First-principles data

With r2SCAN, we obtain for In5PtBa [#123] an intensity reflection coefficient at 450 nm of 61 %, an intensity reflection coefficient at 550 nm of 67 %, an intensity reflection coefficient at 633 nm of 72 % and an intensity reflection coefficient at 650 nm of 72 %.
With r2SCAN, we obtain for Cu2SrBS4 [#121] an intensity reflection coefficient at 450 nm of 17 %, an intensity reflection coefficient at 550 nm of 12 %, an intensity reflection coefficient at 633 nm of 13 % and an intensity reflection coefficient at 650 nm of 12 %.